First-principles data

* Sr2AgPBr2 in R-3m: r2SCAN+rVV10 unit cell volume (hexagonal axes, Z = 6) 1054 Å³
* monoclinic Na3Ga(HPO4)(PO4)(OH) in C2/m: r2SCAN meta-GGA conventional cell volume 768.4 Å³, number of atoms in the cell 68, volume per atom 11.30 Å³
* cubic Ni3In in Pm-3m: r2SCAN+rVV10 unit cell volume 50.01 Å³, number of formula units Z 1
* monoclinic Sb2SSe2 in C2/m: r2SCAN+D3(BJ) volume of the conventional unit cell (Z = 2) 261.1 Å³, volume per atom 26.11 Å³
* hexagonal TiCoGe in P-62m: SevenNet-0 (machine-learned potential) unit cell volume 124.1 Å³, number of formula units Z 3
* orthorhombic Nb2BN in Cmcm: r2SCAN meta-GGA unit-cell volume (Z = 4) 176.6 Å³
* tetragonal AgTeSe in I4mm: r2SCAN+rVV10 cell volume V 288.4 Å³, number of formula units Z 4
* rhombohedral elemental antimony in R-3m: PET-OMAD-S (machine-learned potential) volume of the unit cell (hexagonal axes) 178.6 Å³, number of atoms in the cell 6, volume per atom 29.77 Å³